{"formula": "HgCd4Se5", "sg": "R3m, rhombohedral", "xc": "Boltzmann equation in r²SCAN+rVV10", "coherence fraction κ_C/(κ_P + κ_C) at room temperature from r2SCAN BTE calculations [%]": 9.33, "anisotropy factor κ_lat(max)/κ_lat(min) at room temperature from the BTE with the r2SCAN meta-GGA": 1.81, "worst-direction phonon thermal conductivity k_ph at room temperature (Boltzmann transport, r2SCAN) [W m⁻¹ K⁻¹]": 0.80, "mean relative spectral width of the phonon modes at room temperature from Boltzmann transport theory at the r²SCAN level [%]": 5.02, "orientation-averaged phonon thermal conductivity at room temperature from r²SCAN Boltzmann transport calculations [W m⁻¹ K⁻¹]": 1.23}
{"formula": "Mg2CdZn2Te5", "sg": "I-4m2, tetragonal", "xc": "Boltzmann equation in r²SCAN+rVV10", "coherence fraction κ_C/(κ_P + κ_C) at room temperature from r2SCAN BTE calculations [%]": 2.10, "anisotropy factor κ_lat(max)/κ_lat(min) at room temperature from the BTE with the r2SCAN meta-GGA": 1.71, "worst-direction phonon thermal conductivity k_ph at room temperature (Boltzmann transport, r2SCAN) [W m⁻¹ K⁻¹]": 3.79, "mean relative spectral width of the phonon modes at room temperature from Boltzmann transport theory at the r²SCAN level [%]": 1.22, "average lattice thermal conductivity at room temperature (r2SCAN+rVV10) [W m⁻¹ K⁻¹]": 5.6}
{"formula": "In4Te3", "sg": "Pnnm, orthorhombic", "xc": "Boltzmann equation in r²SCAN+rVV10", "coherence fraction κ_C/(κ_P + κ_C) at room temperature from r2SCAN BTE calculations [%]": 17.00, "anisotropy factor κ_lat(max)/κ_lat(min) at room temperature from the BTE with the r2SCAN meta-GGA": 1.84, "worst-direction phonon thermal conductivity k_ph at room temperature (Boltzmann transport, r2SCAN) [W m⁻¹ K⁻¹]": 0.49, "mean relative spectral width of the phonon modes at room temperature from Boltzmann transport theory at the r²SCAN level [%]": 3.60, "orientation-averaged phonon thermal conductivity at room temperature from r²SCAN Boltzmann transport calculations [W m⁻¹ K⁻¹]": 0.67}
{"formula": "In7As5S3", "sg": "Cm, monoclinic", "xc": "Boltzmann equation in r²SCAN+rVV10", "coherence fraction κ_C/(κ_P + κ_C) at room temperature from r2SCAN BTE calculations [%]": 1.59, "anisotropy factor κ_lat(max)/κ_lat(min) at room temperature from the BTE with the r2SCAN meta-GGA": 1.50, "worst-direction phonon thermal conductivity k_ph at room temperature (Boltzmann transport, r2SCAN) [W m⁻¹ K⁻¹]": 4.83, "mean relative spectral width of the phonon modes at room temperature from Boltzmann transport theory at the r²SCAN level [%]": 1.17, "orientation-averaged phonon thermal conductivity at room temperature from r²SCAN Boltzmann transport calculations [W m⁻¹ K⁻¹]": 6.35, "orientationally averaged lattice contribution to the thermal conductivity for a crystallite size of 50 nm at room temperature (vdW-corrected r2SCAN) [W m⁻¹ K⁻¹]": 2.2}
{"formula": "PtGeSe", "sg": "Pca21, orthorhombic", "xc": "Boltzmann equation in r²SCAN", "coherence fraction κ_C/(κ_P + κ_C) at room temperature from r2SCAN BTE calculations [%]": 0.45, "anisotropy factor κ_lat(max)/κ_lat(min) at room temperature from the BTE with the r2SCAN meta-GGA": 1.40, "worst-direction phonon thermal conductivity k_ph at room temperature (Boltzmann transport, r2SCAN) [W m⁻¹ K⁻¹]": 12.29, "mean phonon Γ/ω (r2SCAN, 300 K) [%]": 0.3, "mean phonon thermal conductivity at room temperature calculated with the r2SCAN functional [W m⁻¹ K⁻¹]": 15.02}
{"formula": "LuYO2(O2)", "sg": "Cm", "xc": "Boltzmann equation in r²SCAN", "coherence fraction κ_C/(κ_P + κ_C) at room temperature from r2SCAN BTE calculations [%]": 1.01, "anisotropy factor κ_lat(max)/κ_lat(min) at room temperature from the BTE with the r2SCAN meta-GGA": 1.43, "worst-direction phonon thermal conductivity k_ph at room temperature (Boltzmann transport, r2SCAN) [W m⁻¹ K⁻¹]": 12.52, "mean relative spectral width of the phonon modes at room temperature from Boltzmann transport theory at the r²SCAN level [%]": 1.21, "mean phonon thermal conductivity at room temperature calculated with the r2SCAN functional [W m⁻¹ K⁻¹]": 15.7}